Computed values

r²SCAN with HSE06 band edges run on tetragonal Ca2Ge7O16 [P-4b2], nitrogen atom occupying an oxygen lattice site, 8i, frac. coords. 0.07 0.86 0.34, growth conditions minimizing the defect's E_form finished: defect formation energy E^f for a mid-gap Fermi level = 2.79 eV
r²SCAN with HSE06 band edges run on CaY2O4 [Cmcm], Y vacancy, in the growth that favours it most (remark: further charges may be stable) finished: defect formation energy E^f for a mid-gap Fermi level = 1.49 eV